Simulation summary

trivanadium heptoxide (Pmma, No. 51) / r²SCAN / volume 12.3 Å³ per atom
LaCuOS (P4/nmm), Mg on Cu's site / r2SCAN with HSE06 band edges (remark: further charges may be stable) / transition level above valence band (+1/-1) 2.51 eV / transition level below conduction band (+1/-1) 0.39 eV
WMoSiGe₃ (Cm, No. 8) / optB88-vdW / density of states within about 0.2 eV of the Fermi level 0.196 states/eV per atom
NaLuCr2O8 (I-4m2) / r²SCAN / hole mass (in the ab plane) 4.3 m_e / hole mass (along c) 10 m_e
Zr₆CoRh₅ (Immm, No. 71) / r²SCAN / states at the Fermi level 0.80 per eV per atom
Im-3m Na (111)/Cm InGa₃N₄ (010) [wurtzite (11-20)] Schottky contact / r2SCAN+rVV10 with HSE06 band edges (remark: this method failed a lab check: a barrier's change between two metals on one substrate) / electron barrier 0.174 eV / hole barrier 2.01 eV
F-43m BP (110) grown on Fd-3m Si (110), lattice match 2 / r2SCAN+rVV10 / work of separation 2.38 J/m² / shortest distance across 2.03 Å / interface dipole 0.320 eV
Hf₃TiO₈ (P-1, No. 2) / r²SCAN / density 8.84 g/cm³ / energy above competing phases 27 meV/atom / cohesive energy 7.53 eV/atom